At the HSE06 hybrid DFT level, AlLiMg2Te4 (No. 31) shows a computed bandgap of 3.24 eV.
According to DD-PBE0, ordered AuGaSe0.5S1.5 (No. 8) has a computed bandgap of 2.59 eV.
According to r2SCAN+rVV10, Mg2PdPt (No. 123) has a computed bandgap of 0.00 eV.
At the HSE06 hybrid DFT level, FrGdO2 (No. 194) shows a computed bandgap of 3.97 eV.
At the HSE06 hybrid DFT level, PbNbF6 (C2/m) shows a computed bandgap of 2.14 eV.
According to HSE06 hybrid DFT, AtAuK2 (No. 11) has a computed bandgap of 1.47 eV.
At the HSE06 hybrid DFT level, Cs2I8Sn3 (No. 12) shows a computed bandgap of 2.71 eV.
According to HSE06 hybrid DFT, FNbO3Tl2 (No. 107) (under uniaxial strain of -1.5% in the [100] direction) has a computed bandgap of 2.93 eV.